Simulation summary

r²SCAN+U run on K₂SrU₂O₇ (I4/mmm, No. 139) finished: theoretical band gap = 2.46 eV
hybrid DFT (HSE06) run on P (P63/mmc) finished: theoretical band gap = 2.13 eV [measured: P (black phosphorus, Cmce): band gap 0.3 eV (direct)]
hybrid DFT (HSE06) run on Eu₄CmO(BO₃)₃ (Cm, No. 8) finished: theoretical band gap = 1.76 eV
DFT (LDA) run on Kr (P6₃/mmc, No. 194), uniaxial strain ∥ [11̄00]: +2% finished: theoretical band gap = 6.82 eV [measured: unstrained Kr (solid, Fm-3m): band gap 11.6 eV (single crystal)]